Computed values

[DFT-r2SCAN] V₂MnCoIr₂Al₂ (P4̄m2), 193Ir Mössbauer spectrum: site-averaged isomer shift δIS (rel. to Ir metal) = 1.17 mm/s